Simulation summary

Ba3MgTa2O9 [P-3m1] / r2SCAN+D4 / conventional cell volume 204.3 Å³ / number of formula units Z 1
Mo9Ni7P6 [P-1] / DFT (r2SCAN) / volume of the unit cell 276.1 Å³ / number of atoms in the cell 22 / volume per atom 12.55 Å³
ZrTiO4 [P-4m2] / PET-OMAD-S (machine-learned potential) / cell volume (6 atoms) 62.31 Å³ / volume per atom 10.39 Å³
KAuSe2 [P4/mbm] / r2SCAN+D3(BJ) / volume of the conventional unit cell 214.8 Å³ / number of formula units Z 2 / volume per atom 26.85 Å³
Cu2ZnSiTe4 [I-42m] / HSE06+D3 / cell volume (Z = 2) 408.2 Å³
VW3CN3 [Cm] / PET-OMAD-S (machine-learned potential) / conventional cell volume 174.7 Å³ / number of atoms in the cell 16
K2MoO4 [P21/c] / DFT (r2SCAN) / unit cell volume (Z = 4) 512.7 Å³
Co3NiSi8 [Pm-3m] / DFT (PBEsol) / unit cell volume (12 atoms) 151.9 Å³
ZrNbSi2As2 [P4mm] / WC / unit cell volume 100.7 Å³ / number of formula units Z 1 / volume per atom 16.79 Å³
CoPt4Pd3Si8 [Pm] / PET-OMat-S (machine-learned potential) / conventional cell volume 236.4 Å³ / number of formula units Z 1 / volume per atom 14.77 Å³
Ba3TaAs3O [Pnma] / r2SCAN+rVV10 / unit cell volume 1012 Å³ / number of formula units Z 4 / volume per atom 31.62 Å³
LuCoGa5 [P4/mmm] / DFT (PBEsol) / conventional cell volume 112.9 Å³ / number of formula units Z 1
UO2(OH) [Cm] / r2SCAN+rVV10 / unit cell volume (Z = 2) 114.1 Å³ / volume per atom 11.41 Å³
MgCd2Hg3Te6 [P3m1] / DFT (r2SCAN) / unit cell volume 421.4 Å³ / number of formula units Z 1
Ca4AsP11 [P1] / r2SCAN+D4+SOC / volume of the conventional unit cell (16 atoms) 350.4 Å³ / volume per atom 21.90 Å³
Ag2SnWO6 [R-3] / PET-OMat-S (machine-learned potential) / cell volume (hexagonal axes) 374.7 Å³ / number of formula units Z 3 / volume per atom 12.49 Å³
FeAl6Ge2 [P-62m] / r2SCAN+rVV10 / conventional cell volume 141.2 Å³ / number of formula units Z 1 / volume per atom 15.69 Å³
KTaO3 [Pm-3m] / MACE-MPA-0+D3(BJ) (machine-learned potential) / unit cell volume (Z = 1) 64.41 Å³
InGaP2 [P3m1] / MS2 / conventional cell volume (4 atoms) 92.43 Å³
CrWO3 [R32] / r2SCAN+U / cell volume (hexagonal axes) 325.2 Å³ / number of atoms in the cell 30
TiWAs [P-62m] / MACE-MPA-0 (machine-learned potential) / conventional cell volume (9 atoms) 140.8 Å³
SrInO6I [P312] / r2SCAN+D3(BJ)-ATM / unit cell volume 132.1 Å³ / number of atoms in the cell 9
KScSe2 [R-3m] / hybrid DFT (HSE06) / unit cell volume (hexagonal axes, Z = 3) 313.9 Å³
rhombohedral LaAlO3 / SG4 / unit-cell volume (hexagonal axes, Z = 6) 322.5 Å³